Computed values

We ran GGA-PBEsol on PdAu [R-3m] (remark: doubtful: two programs disagree under PBEsol) and found that its conventional cell volume (hexagonal axes, Z = 3) is 94.51 Å³ and its volume per atom is 15.75 Å³.
When 1T-HfSe2 [P-3m1] is calculated with LDA, the conventional cell volume (Z = 1) is 69.97 Å³ and the volume per atom is 23.32 Å³.